YSc3Rh4Te4 (space group No. 215); r2SCAN+rVV10; total spin moment per formula unit: 0.00 μB
Bi2CuInO6 (space group No. 12); r2SCAN+rVV10; total spin moment per formula unit: 0.00 μB
SnBi (space group No. 225); r2SCAN+rVV10; total spin moment per formula unit: 0.00 μB
Cu3CdTi4O12 (space group Im-3); HSE06+D3 (remark: in its own antiferromagnetic order); total spin moment per formula unit: 0.00 μB